When Se5Zr [Cmcm] (-1.6% uniaxial strain along [001]) is calculated with r2SCAN+D3(BJ)-ATM, the strain energy per atom is 1.558 meV/atom and the uniaxial normal stress (compression negative) is -1.200 GPa.
We ran DFT-r2SCAN on AgAlS2 [P3m1] (+0.5% biaxial strain in the (10-10) plane) and found that its strain energy per atom is 0.487 meV/atom and its mean biaxial stress (tension positive) is 0.861 GPa.
We ran HISS on MnCo2Ge [Fm-3m] (+2% biaxial strain in the (111) plane) (remark: doubtful) and found that its strain energy per atom is 7.583 meV/atom and its mean biaxial stress (tension positive) is 4.464 GPa.
When Mg2O8Sb2Sr [R-3] (+2.25% biaxial strain in the (0001) plane) is calculated with PET-MAD-S 1.6 (machine-learned potential), the strain energy per atom is 8.124 meV/atom and the mean biaxial stress (tension positive) is 4.183 GPa.